First-principles data

When Hg3Pt5 (space group P4/mmm) is calculated with r2SCAN (remark: the magnetic order is undecided), the magnetic moment is 0.22 μB per formula unit.
When Pb2BaF6 (space group P4mm) is calculated with r2SCAN, the magnetic moment is 0.00 μB per formula unit.
When Ti4K2O9 (space group C2/m) is calculated with r2SCAN+rVV10, the magnetic moment is 0.00 μB per formula unit.
We ran r2SCAN+rVV10 on ScBiTe (space group P4/nmm) and found that its magnetic moment is 0.00 μB per formula unit.
When MoTe2 (space group P2_1/m) is calculated with vdW-DF-cx, the magnetic moment is 0.00 μB per formula unit.
We ran N12 on Cu3Co (space group Immm) (remark: another spin order may be lower) and found that its magnetic moment is 1.20 μB per formula unit.
We ran r2SCAN on Ir6Hf2B (space group Fm-3m) and found that its magnetic moment is 0.00 μB per formula unit.
We ran r2SCAN on Zr6NiSn2 (space group P-62m) and found that its magnetic moment is 0.00 μB per formula unit.
When hexagonal Li2O2 (space group P6_3/mmc) is calculated with r2SCAN+rVV10, the magnetic moment is 0.00 μB per formula unit.
We ran r2SCAN+rVV10 on Mg3TlRbTe4 (space group P2) and found that its magnetic moment is 0.00 μB per formula unit.
When La3Si2 (space group P4/mbm) is calculated with BLYP, the magnetic moment is 0.00 μB per formula unit.
When Nb2PbO6 (space group P-3) is calculated with r2SCAN+rVV10, the magnetic moment is 0.00 μB per formula unit.